FeSO4 (space group Pnma) | r2SCAN+D3 (remark: D3 may have made this false) | spin moment of iron: 3.38 μ_B; vs lab value: FeSO4 (CrVO4 type, Cmcm): ordered moment = 4.1 μB (for Fe)